hexagonal Be2LuN2Cl (space group P-6m2)
functional: DFT (PBE)
volume of the conventional unit cell (Z = 1): 69.05 Å³
volume per atom: 11.51 Å³

AlN (space group F-43m)
functional: DFT (PBEsol)
unit cell volume: 84.37 Å³
number of atoms in the cell: 8

orthorhombic Cs2PtH3F3 (space group Fmm2)
functional: r2SCAN meta-GGA
unit cell volume: 700.2 Å³
number of atoms in the cell: 36

tetragonal BaGaAlS4 (space group P4/nbm)
functional: r2SCAN meta-GGA
unit cell volume: 362.8 Å³
number of formula units Z: 2
volume per atom: 25.91 Å³

tetragonal MgTiO3 (magnesium titanate) (space group P4mm)
functional: r2SCAN meta-GGA
conventional cell volume (5 atoms): 61.95 Å³

rocksalt thallium chloride (space group Fm-3m)
functional: r2SCAN meta-GGA
unit-cell volume (Z = 4): 266.6 Å³
volume per atom: 33.33 Å³

Zn2SnSiP4 (space group C2)
functional: DFT (PBEsol)
unit cell volume: 327.2 Å³
number of formula units Z: 2

tetragonal KGdTe4 (space group P4/nbm)
functional: r2SCAN meta-GGA
volume of the conventional unit cell: 417.6 Å³
number of formula units Z: 2